Compound	Symmetry	Method	Heat capacity at constant pressure at 300 K by a learned potential [J/(mol K)]	lab value
antiperovskite Sc3InN	Pm-3m, cubic	a learned potential, quasi-harmonic to first order, at constant pressure, without any electrons' part, on a structure that the potential relaxed and DFT didn't	109.5	-
Al2SiO5	Pnnm	a learned potential, quasi-harmonic to first order, at constant pressure, on a structure that the potential relaxed and DFT didn't	122.4	heat capacity = 122.7 J/(mol K) (andalusite, single crystal, 298 K)
Al2O3	C2/m	a learned potential, quasi-harmonic to first order, at constant pressure, without any electrons' part, on a structure that the potential relaxed and DFT didn't	79.0	Al2O3 (α, corundum, R-3c): heat capacity = 79.04 J/(mol K) (298 K)
LiNiAsO4	Imma, orthorhombic	a learned potential, quasi-harmonic to first order, at constant pressure, on a structure that the potential relaxed and DFT didn't	126.7	-
titanium nitride Ti5N2	C2/c, monoclinic	a learned potential, quasi-harmonic to first order, at constant pressure, without any electrons' part, on a structure that the potential relaxed and DFT didn't	140.0	-
titanium silver carbide Ti4Ag9C3	R-3m, rhombohedral	a learned potential, quasi-harmonic to first order, at constant pressure, without any electrons' part, on a structure that the potential relaxed and DFT didn't	349	-
Si5As2	Cmcm, orthorhombic	a learned potential, quasi-harmonic to first order, at constant pressure, without any electrons' part, on a structure that the potential relaxed and DFT didn't	144.9	-
Y-Ni-Zn compound YNiZn4	Cccm, orthorhombic	a learned potential, quasi-harmonic to first order, at constant pressure, without any electrons' part, on a structure that the potential relaxed and DFT didn't	147.0	-
MnFe4Co6Si	Immm	a learned potential, quasi-harmonic to first order, at constant pressure, without any electrons' part, on a structure that the potential relaxed and DFT didn't	274	-
Ni6CoMn8O23F	P1, triclinic	a learned potential, quasi-harmonic to first order, at constant pressure, without any electrons' part, on a structure that the potential relaxed and DFT didn't	710	-
magnesium rhenium nitride MgReN3	Cc, monoclinic	a learned potential, quasi-harmonic to first order, at constant pressure, without any electrons' part, on a structure that the potential relaxed and DFT didn't	88.5	-
digallium pentatelluride (Ga2Te5)	I4/m, tetragonal	a learned potential, quasi-harmonic to first order, at constant pressure, without any electrons' part, on a structure that the potential relaxed and DFT didn't	170.1	-
YMnO3	P63cm	a learned potential, quasi-harmonic to first order, at constant pressure, without any electrons' part, on a structure that the potential relaxed and DFT didn't	98.5	-
gallium aluminum nitride GaAl2N3	Cmc21, orthorhombic	a learned potential, quasi-harmonic to first order, at constant pressure, without any electrons' part, on a structure that the potential relaxed and DFT didn't	94.8	-
C12A7 electride (Ca6Al7O16)	I-43d, cubic	a learned potential, quasi-harmonic to first order, at constant pressure, without any electrons' part, on a structure that the potential relaxed and DFT didn't	522	-
LiFeAsO4	C2221	a learned potential, quasi-harmonic to first order, at constant pressure, without any electrons' part, on a structure that the potential relaxed and DFT didn't	126.7	-
ZnSiN2	I-42d	a learned potential, quasi-harmonic to first order, at constant pressure, without any electrons' part, on a structure that the potential relaxed and DFT didn't	62.4	-
yttrium cobalt carbide YCoC	P42/mmc, tetragonal	a learned potential, quasi-harmonic to first order, at constant pressure, on a structure that the potential relaxed and DFT didn't	60.3	-
Sc-Rh-Ga compound Sc3Rh2Ga9	Immm, orthorhombic	a learned potential, quasi-harmonic to first order, at constant pressure, without any electrons' part, on a structure that the potential relaxed and DFT didn't	336	-
Ca2Cu3O5	Cmmm	a learned potential, quasi-harmonic to first order, at constant pressure, without any electrons' part, on a structure that the potential relaxed and DFT didn't	207	-
magnesium titanium oxide MgTiO2	P63/mmc, hexagonal	a learned potential, quasi-harmonic to first order, at constant pressure, without any electrons' part, on a structure that the potential relaxed and DFT didn't	73.2	-
zinc-blende aluminum arsenide (AlAs)	-	a learned potential, quasi-harmonic to first order, at constant pressure, without any electrons' part, on a structure that the potential relaxed and DFT didn't	43.8	heat capacity = 45.8 J/(mol K) (cubic, 300 K)
copper aluminum sulfide Cu2AlS3	Cc, monoclinic	a learned potential, quasi-harmonic to first order, at constant pressure, without any electrons' part, on a structure that the potential relaxed and DFT didn't	132.0	-
GaAl2V3O12	C2	a learned potential, quasi-harmonic to first order, at constant pressure, on a structure that the potential relaxed and DFT didn't	310	-